crystal & space group & case & observed & functional & remark & result \\
\hline
tetragonal CoMnZn₂ & P4/mmm, tetragonal & - & - & DFT-HSE06 & doubtful: it includes the strain energy of another functional's geometry & energy of formation -0.06 eV per atom \\
orthorhombic Cd₃HgO₄ & Pmn2₁, orthorhombic & mobile holes (h⁺) & - & r2SCAN with spin–orbit coupling & The undoped crystal's own electrons and holes change the coefficient by 10 μV/K or more up to 10²⁰ per cm³ at 300 K, up to 10²⁰ at 600 K and up to 10²¹ at 900 K, and the second set's often at heavier doping and lower temperature too. Those values, of which some even have their sign reversed, hang on the gap, and on giving electrons and holes the same relaxation time. r2SCAN usually makes a gap too narrow. HSE06 gives these bands a gap of 0.56 eV & Seebeck coefficient at 600 K (doping 1e+18 per cm³) -68 μV/K; Seebeck coefficient at 600 K (doping 1e+19 per cm³) -55 μV/K; Seebeck coefficient at 600 K (doping 1e+20 per cm³) 103 μV/K; Seebeck coefficient at 600 K (doping 1e+21 per cm³) 134 μV/K \\
Ta3TiC4 & - & (11-20) film, about 8 Å thick ({110} on the underlying cubic axes), with W for the outermost Ta & - & PBEsol+DMFT & - & computed band gap 0.00 eV \\
orthorhombic AuZnZr & Immm, orthorhombic & - & - & DFT-r2SCAN & - & width of hyperbolic range 0.00 eV; mean interband ε2 from 800 to 2500 nm 33 \\
orthorhombic B₆Ho₂Ni₃ & Cmmm, orthorhombic & - & - & DFT-r2SCAN & - & electrons per atom (filled shells, Ho 5d) 2.1; band centre from the Fermi level (filled shells, Ho 5d) -3.84 eV; electrons per atom (filled shells, Ni 3d) 8.7; band centre from the Fermi level (filled shells, Ni 3d) -2.65 eV; electrons per atom (filled shells, B 2p) 2.6; band centre from the Fermi level (filled shells, B 2p) -4.28 eV \\
triclinic C₁₂H₁₈FeO₆Sn & P-1, triclinic & - & - & r2SCAN+rVV10 & - & energy above hull 180 meV/atom; cohesive energy 4.62 eV/atom; density 1.85 g/cm³; formation energy with spin-orbit coupling -0.409 eV/atom \\
monoclinic AuCl₃ & P2₁/c, monoclinic & - & formation enthalpy = -117.6 kJ/mol, or -0.3047 eV/atom (298.15 K) & BLYP & it relaxed far from the starting structure & energy of formation -0.35 eV per atom \\
triclinic GePuRbSe₄ & P-1, triclinic & - & - & r2SCAN+rVV10 & - & energy above hull 0.0 meV/atom; cohesive energy 4.00 eV/atom; density 5.73 g/cm³; formation energy with spin-orbit coupling -1.207 eV/atom \\
trigonal FOY & - & v_F defect & - & DD-RSH-CAM & further charges may be stable & zero phonon line (hole capture at charge 0) 6.50 eV; relaxation energy (hole capture at charge 0) 1.73 eV; mean phonon energy (hole capture at charge 0) 44 meV; lower bound on the Huang Rhys factor (hole capture at charge 0) 39.1; classical barrier to nonradiative capture (hole capture at charge 0) 3.29 eV; emission peak if radiative (hole capture at charge 0) 4.77 eV \\
Te2SO7 & Pmn21 & - & density = 4.61 g/cm³ (calculated from X-ray cell) & r2SCAN+rVV10 & - & shear modulus 22.2 GPa; Young's modulus 55.9 GPa; Poisson ratio 0.26; density 4.65 g/cm³; hydrostatic bulk modulus 36.4 GPa; universal anisotropy index 0.66 \\
rhombohedral Nb₆O₂₁Sr₇ & R-3, rhombohedral & - & - & DFT-r2SCAN & has imaginary modes; without LO-TO splitting & top optical phonon 832 cm⁻¹ \\
triclinic C₇H₇LaN₂O₈ & P-1, triclinic & - & - & r2SCAN+rVV10 & - & energy above hull 149 meV/atom; cohesive energy 5.30 eV/atom; density 2.49 g/cm³ \\
hexagonal BeGe₂Ta₆ & P-62m, hexagonal & - & - & DFT-PBEsol & - & volume 15.9 Å³ per atom \\
Hf4FeNi & I422 & - & - & DFT-r2SCAN & - & energy of formation -0.16 eV per atom \\
trigonal Al₂Ba₃O₈Zr & P-3m1, trigonal & - & - & DFT-r2SCAN & - & bulk over shear modulus 1.84; longitudinal sound speed 5.96 km/s; transverse sound speed 3.35 km/s; mean sound speed 3.73 km/s; Debye temperature 448 K; minimum lattice thermal conductivity 1.1 W/(m K) \\
orthorhombic La₂PtZn₅ & Cmcm, orthorhombic & - & - & DFT-r2SCAN & - & states at Fermi level with spin-orbit coupling 0.56 per eV per atom; cohesive energy with spin-orbit coupling 3.09 eV/atom \\
tetragonal Al₂BiSe₄ & P4/nnc, tetragonal & Hᵢ defect & - & DD-RSH-CAM & further charges may be stable & transition level above valence band (+1/-1) 2.26 eV; transition level below conduction band (+1/-1) 1.04 eV \\
triclinic PbC₁₂N₄H₁₀Br₂ & P-1, triclinic & S_N defect, crystallographic site 2i, (x, y, z) = (0.49, 0.56, 0.47) & - & r2SCAN+rVV10 with HSE06 band edges & further charges may be stable & unpaired electrons (charge +1) 0.00; unpaired electrons (charge 0) 1 \\
Ba(ClO3)2·H2O & C2/c & electrons & - & HSE06 with spin–orbit coupling & - & Seebeck coefficient at 300 K (doping 1e+18 per cm³) -692 μV/K; Seebeck coefficient at 300 K (doping 1e+19 per cm³) -494 μV/K; Seebeck coefficient at 300 K (doping 1e+20 per cm³) -299 μV/K; Seebeck coefficient at 300 K (doping 1e+21 per cm³) -117 μV/K \\
rhombohedral CdF₆Pd & R-3, rhombohedral & - & - & r2SCAN with spin–orbit coupling & - & valence spin splitting 0.00 meV; valence spin splitting coefficient α 0.00 eV Å; conduction spin splitting 0.00 meV; conduction spin splitting coefficient α 0.00 eV Å \\
ZrCo2Sn2 & Pmmn & - & - & DFT-r2SCAN & - & bulk modulus 125 GPa \\
ScTiN2 & R-3m & - & - & r2SCAN+DMFT at 600 K with no U on the anions, paramagnetic, from the conductivity under 0.5 eV & - & plasma energy of the conductivity under 0.5 eV by DMFT 5.57 eV \\
monoclinic HK₄P & C2/c, monoclinic & - & - & r2SCAN+rVV10 & - & nearest neighbours (K–H) 2.87 Å; nearest neighbours (K–P) 3.20 Å \\
triclinic O₁₂Rb₂Si₄U & P-1, triclinic & - & - & DFT-r2SCAN & - & bulk modulus 34 GPa \\